1. α-calcium difluoride (CaF2): GGA-PBEsol min. optical phonon freq. at Γ (imag. as negative) 254.1 1/cm, mean linear expansion coefficient α at 300 K 18.49 ppm/K, macroscopic Grüneisen parameter at 300 K 1.786, isobaric heat capacity at 300 K 67.59 J/(mol K), 298.15 K entropy 69.18 J/(mol K) [measured: linear thermal expansion coefficient 19.5 10⁻⁶/K, Grüneisen parameter 1.7 (fluorite), heat capacity 67.03 J/(mol K), standard entropy 68.9 J/(mol K) (fluorite, 298 K)]
2. tetragonal BaZn2Si2 in I4/mmm, no. 139: PET-OMAD-S (machine-learned potential) min. optical phonon freq. at Γ (imag. as negative) 73.02 1/cm, mean linear expansion coefficient α at 300 K 20.68 ppm/K, macroscopic Grüneisen parameter at 300 K 2.094, isobaric heat capacity at 300 K 121.40 J/(mol K), 298.15 K entropy 171.55 J/(mol K)
3. antifluorite disodium sulfide (Na2S): GGA-PBEsol min. optical phonon freq. at Γ (imag. as negative) 186.2 1/cm, mean linear expansion coefficient α at 300 K 25.64 ppm/K, macroscopic Grüneisen parameter at 300 K 1.341, isobaric heat capacity at 300 K 72.69 J/(mol K), 298.15 K entropy 95.73 J/(mol K) [measured: heat capacity 83 J/(mol K), standard entropy 23.4 cal/(mol K) (298 K)]
4. trigonal CaMg2Bi2 in P-3m1, no. 164, at 4 GPa: PET-OMAD-S (machine-learned potential) min. optical phonon freq. at Γ (imag. as negative) 63.69 1/cm, mean linear expansion coefficient α at 300 K 11.94 ppm/K, CTE perpendicular to c at 300 K 11.52 ppm/K, αc at 300 K 12.80 ppm/K, macroscopic Grüneisen parameter at 300 K 1.273, isobaric heat capacity at 300 K 119.65 J/(mol K)